DFT results

formula & space group & system & functional & result \\
\hline
Zr5Al3N & P63/mcm & (10-10) surface & DFT-r2SCAN & vacuum work function 4.5 eV \\
calcium manganese iridium germanide (Ca$_{2}$MnIr$_{4}$Ge$_{3}$) & #115 & - & DFT-r2SCAN & d$_{NN}$(Ir–Ge) 2.45 angstrom; d$_{NN}$(Mn–Ir) 2.50 angstrom; d$_{NN}$(Ca–Ge) 3.19 angstrom \\
cesium titanium oxide (Cs$_{2}$Ti$_{6}$O$_{13}$) & #12 & - & r2SCAN+SOC & E$_{g}$ (r2SCAN+SOC) 2.97 eV \\
cobalt aluminum silicide (CoAl$_{6}$Si$_{2}$) & #189 & (11-20) surface plane, 2 Al termination above CoSi$_{2}$ and, on the other side, Al termination above 2 Al, Al and CoSi$_{2}$ & DFT-r2SCAN & surface energy γ̄ (mean of top and bottom surfaces) 1.25 J m-2; azimuthally averaged mean surface stress (tensile > 0) 1.5 N/m \\